First-principles data

TiPd3 (I4/mmm) was studied in EAM (force field), where its cell volume V (Z = 2) equals 125.8 Å³.
Within DFT (LDA), Zr2HgI2Br2 (C2/m) (remark: doubtful: it relaxed to a cell whose proportions differ from the given one's by over 8%) is found to have a unit cell volume (14 atoms) of 391.1 Å³.
monoclinic Ba$_3$ZnCdSb$_4$ (Cm) was studied in LDA+U, where its unit cell volume equals 575.5 Å³ and its number of formula units Z equals 2.
tetragonal VRuGa (I4mm) was studied in DFT (r2SCAN), where its volume of the conventional unit cell equals 81.02 Å³ and its number of atoms in the cell equals 6.
Within r2SCAN+rVV10, C3HClS3 (P21/c) is found to have a unit cell volume (32 atoms) of 563.5 Å³ and a volume per atom of 17.61 Å³.
Within PBEsol+D3(BJ), tetragonal PbGeO$_4$ (I$\bar{4}$m2) is found to have a unit-cell volume of 156.4 Å³ and a number of atoms in the cell of 12.
trigonal MgCdZn$_2$Se$_4$ (P3m1) was studied in r2SCAN+D3(BJ), where its volume of the unit cell equals 197.5 Å³ and its number of atoms in the cell equals 8.
monoclinic In$_2$Ga$_2$S$_5$Se (C2) was studied in DFT (PBEsol), where its cell volume V equals 409.7 Å³ and its number of atoms in the cell equals 20.